Simulation summary

At the DFT-r2SCAN level, Na2PtP (sodium platinum phosphide) (space group P63/mmc) shows a net moment of 0.00 μB per formula unit. According to r2SCAN+rVV10, La6UO12 (lanthanum uranium oxide) (space group R-3) has a net moment of 0.00 μB per formula unit. According to r2SCAN+D4, zirconium triiodide (space group C2/m) has a net moment of 0.00 μB per formula unit. At the DFT-r2SCAN level, SnLuSbO6 (space group P312) shows a net moment of 0.00 μB per formula unit. At the B1WC level, Cs2NaMnH6 (cesium sodium manganese hydride) (space group P-3m1) (remark: another spin order may be lower) shows a net moment of 2.0 μB per formula unit. At the DFT-PBEsol level, chromium(III) oxychloride (space group Pmmn) (remark: in its own antiferromagnetic order) shows a net moment of 0.00 μB per formula unit. According to DFT-r2SCAN, Tl2TiF6 (thallium titanium fluoride) (space group P-3m1) has a net moment of 0.00 μB per formula unit. At the DFT-r2SCAN level, Mg3Ga2Se6 (magnesium gallium selenide) (space group R3) shows a net moment of 0.00 μB per formula unit. At the DFT-r2SCAN level, Ti5TaCo6 intermetallic (space group Cmmm) shows a net moment of 6.41 μB per formula unit. According to DFT-r2SCAN, Zr5FeZn4 intermetallic (space group P4/mmm) has a net moment of 0.44 μB per formula unit. According to DFT-r2SCAN, Ti8GaC4 (titanium gallium carbide) (space group I4/m) has a net moment of 0.00 μB per formula unit. According to DFT-r2SCAN, MnCo2 intermetallic (space group P-3m1) has a net moment of 6.95 μB per formula unit. According to rVV10, Fe2PdPt3Ni2 intermetallic (space group Pmmm) has a net moment of 9.08 μB per formula unit. According to r2SCAN+rVV10, Cs2PbLa2S5 (cesium lead lanthanum sulfide) (space group R3m) has a net moment of 0.00 μB per formula unit. At the DFT-r2SCAN level, Sc2Rh7Zn7 (space group R-3m) shows a net moment of 0.00 μB per formula unit. According to DFT-PBE, Nb4MoRu3 (space group Im-3m) has a net moment of 0.00 μB per formula unit. At the DFT-r2SCAN level, Zn2ScAlO5 (zinc scandium aluminum oxide) (space group P63/mmc) shows a net moment of 0.00 μB per formula unit. According to TM, Ti2CrCoPt2Al2 (space group F222) (remark: another spin order may be lower) has a net moment of 1.02 μB per formula unit. According to r2SCAN+U, MnSO4 (space group Cmcm) has a net moment of 0.00 μB per formula unit. At the DFT-r2SCAN level, yttrium fluoride (space group Cmcm) shows a net moment of 0.00 μB per formula unit. According to DFT-HSE06, USbTe (space group P4/nmm) has a net moment of 2.76 μB per formula unit. At the DFT-r2SCAN level, TiVC (titanium vanadium carbide) (space group I-42d) shows a net moment of 0.00 μB per formula unit. At the r2SCAN+rVV10 level, Lu3NbOs4 intermetallic (space group P4/mmm) shows a net moment of 0.00 μB per formula unit. At the DFT-r2SCAN level, CoNi2Pt intermetallic (space group P4/mmm) shows a net moment of 4.05 μB per formula unit. At the r2SCAN+rVV10 level, USn2F8 (uranium tin fluoride) (space group C2/m) shows a net moment of 2.00 μB per formula unit. At the r2SCAN+rVV10 level, FeAsTe (space group P21/c) shows a net moment of 0.00 μB per formula unit. At the LDA+SOC level, Fe3Rh intermetallic (space group Pm-3m) (remark: not the ground state) shows a net moment of 7.49 μB per formula unit. According to DFT-r2SCAN, Al24Sr16O49Se3 (space group F-43m) has a net moment of 0.00 μB per formula unit. According to DFT-r2SCAN, YMn2Co (space group P-1) has a net moment of 0.00 μB per formula unit. At the DFT-r2SCAN level, Cu3Mn3S8 (copper manganese sulfide) (space group R-3m) shows a net moment of 8.14 μB per formula unit. At the DFT-r2SCAN level, Hf2Fe3Zn (space group P63/mmc) shows a net moment of 0.00 μB per formula unit. According to DFT-r2SCAN, CuTa3O8 (copper tantalum oxide) (space group P21/c) has a net moment of 0.00 μB per formula unit.